Computed values

We ran r2SCAN+U on Cs3NpF6 (space group C2/m, no. 12) and found that its energy above hull is 16 meV/atom and its density is 4.90 g/cm³. When LiMnGeO4 (space group Imma, no. 74) is calculated with r2SCAN+U, the energy above hull is 0.0 meV/atom and the density is 4.64 g/cm³. When MgSe (space group R3m, no. 160) is calculated with r2SCAN+rVV10, the energy above hull is 20 meV/atom, the cohesive energy is 3.71 eV/atom and the density is 3.29 g/cm³. In the lab, MgSe (phase not stated) shows a cohesive energy of 662 kJ/mol (heats of formation). In the lab, MgSe (rock salt, Fm-3m) shows a density of 4.2 g/cm³. We ran r2SCAN+rVV10 on RbTaS3 (space group P21/m, no. 11) and found that its energy above hull is 5 meV/atom, its cohesive energy is 5.01 eV/atom, its density is 4.49 g/cm³ and its formation energy with spin-orbit coupling is -1.323 eV/atom. When C7H3N4I (space group P21, no. 4) is calculated with r2SCAN+rVV10, the energy above hull is 418 meV/atom, the cohesive energy is 5.18 eV/atom, the density is 2.32 g/cm³ and the formation energy with spin-orbit coupling is 0.258 eV/atom. When C18H48GeSi4 (space group R3, no. 146) is calculated with r2SCAN+rVV10, the energy above hull is 71 meV/atom, the cohesive energy is 4.05 eV/atom and the density is 1.19 g/cm³. We ran DFT-r2SCAN on Na3NpF7 (space group Cm, no. 8) and found that its energy above hull is 33 meV/atom, its cohesive energy is 4.70 eV/atom, its density is 4.42 g/cm³ and its formation energy with spin-orbit coupling is -3.453 eV/atom. We ran DFT-r2SCAN on Na2AcCrH8 (space group P-3m1, no. 164) and found that its energy above hull is 39 meV/atom, its cohesive energy is 2.65 eV/atom, its density is 3.99 g/cm³ and its formation energy with spin-orbit coupling is -0.331 eV/atom. When CdThF6 (space group Fm-3m, no. 225) is calculated with DFT-r2SCAN, the energy above hull is 111 meV/atom, the cohesive energy is 5.13 eV/atom, the density is 4.30 g/cm³ and the formation energy with spin-orbit coupling is -3.598 eV/atom. When Y2MnNpO8 (space group C2/m) is calculated with DFT-r2SCAN, the energy above hull is 165 meV/atom, the cohesive energy is 6.23 eV/atom, the density is 5.97 g/cm³ and the formation energy with spin-orbit coupling is -3.045 eV/atom. When EuIF (space group P4/nmm) is calculated with r2SCAN+rVV10, the energy above hull is 0.0 meV/atom, the cohesive energy is 4.65 eV/atom, the density is 6.40 g/cm³ and the formation energy with spin-orbit coupling is -3.055 eV/atom. We ran r2SCAN+rVV10 on KTl3Cl4 (space group Cmmm, no. 65) and found that its energy above hull is 29 meV/atom, its cohesive energy is 3.11 eV/atom, its density is 5.19 g/cm³ and its formation energy with spin-orbit coupling is -1.387 eV/atom. We ran DFT-r2SCAN on K2S2O7 (space group C2/c, no. 15) and found that its energy above hull is 0.0 meV/atom, its cohesive energy is 4.31 eV/atom and its density is 2.58 g/cm³. Experiment gives K2S2O7 (C2/c) a density of 2.512 g/cm³ (monoclinic). When K2Cr2O7 (space group C2/c) is calculated with DFT-r2SCAN, the energy above hull is 0.0 meV/atom, the cohesive energy is 4.63 eV/atom and the density is 2.75 g/cm³. When K2Cr2O7 (P-1) is measured, the cohesive energy is 4777.4 kJ/mol, or 4.5013 eV per atom (298 K). When K2Cr2O7 (lopezite, P-1) is measured, the density is 2.69 g/cm³ (synthetic). When AsSeS (space group P21) is calculated with r2SCAN+rVV10, the energy above hull is 82 meV/atom, the cohesive energy is 3.01 eV/atom and the density is 3.85 g/cm³. When fcc Cs is calculated with DFT-r2SCAN, the energy above hull is 0.0 meV/atom, the cohesive energy is 0.68 eV/atom and the density is 1.77 g/cm³. In experiments on Cs (bcc, Im-3m), the density is 1.873 g/cm³ (293.2 K). In experiments on Cs (phase not stated), the cohesive energy is 78.2 kJ/mol (atomisation enthalpy from standard state). When SrLaCrSnO6 (space group Pc, no. 7) is calculated with r2SCAN+U, the energy above hull is 30 meV/atom, the density is 6.51 g/cm³ and the formation energy with spin-orbit coupling is -2.853 eV/atom. We ran r2SCAN+U+rVV10 on CsTlCrCl6 (space group P312, no. 149) and found that its energy above hull is 117 meV/atom, its density is 3.34 g/cm³ and its formation energy with spin-orbit coupling is -1.393 eV/atom. We ran DFT-r2SCAN on NaBi3O4Cl2 (space group Amm2, no. 38) and found that its energy above hull is 0.0 meV/atom, its cohesive energy is 3.71 eV/atom, its density is 7.03 g/cm³ and its formation energy with spin-orbit coupling is -1.389 eV/atom. When BaMgO2 (space group Cmcm) is calculated with DFT-r2SCAN, the energy above hull is 72 meV/atom, the cohesive energy is 5.15 eV/atom and the density is 5.11 g/cm³. We ran r2SCAN+rVV10 on AlI3Cl4 (space group Pmn21, no. 31) and found that its energy above hull is 59 meV/atom, its cohesive energy is 2.61 eV/atom, its density is 3.26 g/cm³ and its formation energy with spin-orbit coupling is -0.942 eV/atom. We ran r2SCAN+rVV10 on C11H9N5O (space group P21, no. 4) and found that its energy above hull is 221 meV/atom, its cohesive energy is 5.16 eV/atom and its density is 1.55 g/cm³. We ran r2SCAN+rVV10 on C12H16Cl2O2 (space group P21/c, no. 14) and found that its energy above hull is 174 meV/atom, its cohesive energy is 4.55 eV/atom and its density is 1.45 g/cm³. When TlAg2CaCl8 (space group P2/m) is calculated with r2SCAN+rVV10, the energy above hull is 31 meV/atom, the cohesive energy is 3.03 eV/atom, the density is 4.01 g/cm³ and the formation energy with spin-orbit coupling is -1.242 eV/atom.